* Ge2As2O5 [P-3m1, trigonal]: vdW-DF unit cell volume 128.3 Å³, number of formula units Z 1